Crystal & Space group & System & Theory & Remark & Substitution energy E$_{sub}$ [eV] \\
\hline
trigonal Sr$_{9}$In$_{3}$O$_{2}$ & P-3, No. 147 & lead replacing indium (site 1 of 2), 1 out of 9 & DFT (r2SCAN) & - & -0.9 \\
triclinic Sc$_{6}$P$_{2}$S$_{3}$O & P-1, No. 2 & antimony replacing phosphorus, 1 out of 6 & hybrid DFT (HSE06) & - & 2.5 \\
Hf2ZrTiSe8 & C2/m & Bi substituting for Hf, 1 in 8 & HSE06+D3(BJ) & doubtful: it includes the strain energy of another functional's geometry & 4.4 \\
Mg3Cd3S4Te2 & P3m1 & Sb substituting for Te (next to 3 Cd and 1 Mg), 1 in 8 & PBEsol+D3(BJ) & doubtful: it includes the strain energy of another functional's geometry & 1.3 \\
sodalite-type C4A3 & - & yttrium replacing calcium, 1 out of 8 & PET-OMat-S (machine-learned potential) & - & -0.3 \\
hexagonal SrMg$_{6}$Zn$_{4}$ & P-6m2, No. 187 & aluminum replacing magnesium (12-fold site), 1 out of 18 & PET-OMat-S (machine-learned potential) & - & 0.0 \\
ZrAu2Ga & Fm-3m & Cu substituting for Au, 1 in 16 & DFT-PBEsol & - & 0.5 \\
tetragonal SrMgAu$_{5}$ & I-4m2, No. 119 & cadmium replacing magnesium, 1 out of 4 & OFR2 & doubtful: it includes the strain energy of another functional's geometry & 0.7 \\